Simulation summary

Zn2SnSe4 (I-4) / r²SCAN / cell volume (Z = 2) 359.0 Å³
Mo3Al2GaSb3 (Fmm2) / r²SCAN / cell volume 615.6 Å³ / number of formula units Z 4
GaAl3P2As2 (C2) / GGA-PBEsol / cell volume 690.7 Å³ / number of formula units Z 4 / volume per atom 21.58 Å³
Pt3Ga (R-3m) / r²SCAN / cell volume (hexagonal axes, 12 atoms) 179.1 Å³
SrO2 (Immm) / r²SCAN / cell volume 364.8 Å³ / number of atoms in the cell 24
Ti3InAl2 (P4/mmm) / r²SCAN / cell volume 102.0 Å³ / number of atoms in the cell 6
Ca2HgZnSe4 (R3m) / r²SCAN / cell volume (hexagonal axes, 24 atoms) 728.1 Å³
CsIn4I5 (I4/m) / SevenNet-l3i5 (machine-learned potential) / cell volume 925.4 Å³ / number of formula units Z 2